Mg$_{3}$Zn$_{3}$SeTe$_{5}$ (P3m1); DFT (PBEsol); unit-cell volume: 353.5 Å³; number of atoms in the cell: 12
Y2Pd3Al5 (Ibam); DFT (r2SCAN); conventional cell volume (40 atoms): 736.4 Å³; volume per atom: 18.41 Å³
Hf$_{12}$Ti$_{5}$N$_{18}$ (P-3m1); DFT (r2SCAN); volume of the conventional unit cell (Z = 1): 397.9 Å³
CSe$_{2}$ (P4$_{2}$/mnm); PBEsol+D3; volume of the unit cell (6 atoms): 166.2 Å³
Cd2Hg3S2Te3 (Imm2); DFT (PBEsol); cell volume: 488.3 Å³; number of formula units Z: 2
SrCuC (C2/m); DFT (r2SCAN); volume of the unit cell: 246.5 Å³; number of formula units Z: 4
apatite-type Sr$_{5}$(AsO$_{4}$)$_{3}$Cl; DFT (r2SCAN); unit cell volume (Z = 2): 659.0 Å³
trirutile Ta$_{2}$VO$_{6}$; r2SCAN+rVV10; conventional cell volume: 205.9 Å³; number of atoms in the cell: 18; volume per atom: 11.44 Å³
zinc-blende AlP (F-43m); PET-MAD-S 1.6 (machine-learned potential); cell volume V (8 atoms): 164.2 Å³
Lu$_{2}$AgSn (Fm-3m); DFT (r2SCAN); volume of the unit cell (Z = 4): 373.7 Å³
GaNbC$_{2}$ (R3m); MACE-MPA-0 (machine-learned potential); unit cell volume (hexagonal axes, Z = 3): 162.4 Å³
In7BAs8 (Pmm2); MS2; conventional cell volume: 419.5 Å³; number of formula units Z: 1